First-principles data

hexagonal WCo₇ (space group P-6m2) by r²SCAN => rms vibrational amplitude of tungsten along a single axis at T = 0 K 0.028 Å, rms vibrational amplitude of cobalt along a single axis at T = 0 K 0.039 Å
monoclinic Tl₃La₂ScTe₆ (space group C2/m) by r2SCAN+rVV10 => ΔE_f -1.22 eV/atom
C6H10N4O4 (space group P-1) by r2SCAN+rVV10 => n-type DOS effective mass 3.3 mₑ, effective density of states in the conduction band at 300 K 1.5e+20 cm⁻³, energy distance from the lowest conduction band to the next 0.25 eV, effective mass of holes 11 mₑ, valence band DOS mass 12 mₑ, effective density of states in the valence band at 300 K 1e+21 cm⁻³
monoclinic BaGa₂Si₂O₈ (space group P2₁/c) by HSE06 => theoretical energy gap 6.07 eV
C8H5F (space group P21) by r2SCAN+rVV10 => incompressibility 10 GPa
a-Hf–Ta–La–O (21.3 at.% Hf, 7.5 at.% Ta, 3.9 at.% La and 67.3 at.% O) by r²SCAN (remark: a learned potential made the glass) => static k value 19.175
EuCdSn (space group P63mc) by r²SCAN => rigidity modulus 33.4 GPa, E 80.9 GPa, lateral contraction ratio ν 0.21, volumetric mass density 7.67 g/cc, K 44.4 GPa, universal anisotropy index A^U 0.35
amorphous Si93Ca7 oxynitride with 18% N by r2SCAN+rVV10 (remark: a learned potential made the glass) => specific mass 2.44 g/cc
tetragonal Rb₂NiO₂ (space group I4/mmm) by r2SCAN+U => largest sphere-integrated spin magnetic moment 1.35 μ_B
YFe4Ge2 (space group P42/mnm), Fe and Ge on each other's sites, charge: 0 by r²SCAN => formation energy of a close antisite pair 1.58 eV
orthorhombic Ti₂Au₂AlGa₃ (space group Fmmm) by PBEsol => cell volume per atom 15.7 Å^3/atom
monoclinic InGa₂AlO₆ (space group C2/c) by r²SCAN => elastic constant C46 17.8 GPa
orthorhombic CaAuZn₂Ga (space group Imm2) by r²SCAN => elastic constant C44 27.8 GPa, elastic constant C55 25.5 GPa, elastic constant C66 24.3 GPa
tetragonal Zr₄NiGe (space group I422) by r²SCAN => Zr 4d partial density of states at the Fermi level per eV per Zr atom 1.13, Ni 3d partial density of states at the Fermi level per eV per Ni atom 0.62, Ge 4s partial density of states at the Fermi level per eV per Ge atom 0.012, Ge 4p partial density of states at the Fermi level per eV per Ge atom 0.24
cubic CuInCr₄Te₈ (space group F-43m) by r2SCAN+rVV10 => EFG V_zz (Cu) 0.00 ×10²¹ V/m², EFG V_zz (In) 0.00 ×10²¹ V/m², EFG V_zz (Cr) -1.26 ×10²¹ V/m², quadrupole asymmetry parameter for chromium 0.00, Cr quadrupolar coupling constant C_Q (absolute value) 4.57 MHz, highest nuclear quadrupole resonance frequency of chromium 2.28 MHz
cubic beryllium telluride (space group F-43m), temperature: 300 by Boltzmann equation in r2SCAN => orientation-averaged phonon thermal conductivity at 300 K from r²SCAN Boltzmann transport calculations 77.35 W/m·K, r2SCAN phonon thermal conductivity κ_ph in the direction of poorest heat conduction at 300 K 77.3 W/m·K, ratio of maximum to minimum directional lattice thermal conductivity at 300 K from the Boltzmann transport equation with the r2SCAN functional 1.00, average relative linewidth ⟨Γ/ω⟩ at 300 K from the r2SCAN phonon Boltzmann equation 0.23 %, r2SCAN BTE coherent share of κ_lat at 300 K 0.23 %